DFT results

When PbSrZrSnO6 (space group P4/mmm) is calculated with GGA-PBEsol, the cell volume is 276.1 Å³ and the number of formula units Z is 2.
We ran r²SCAN on Ta$_2$Ni$_9$Cu (space group P4/mmm) and found that its conventional cell volume (12 atoms) is 138.7 Å³.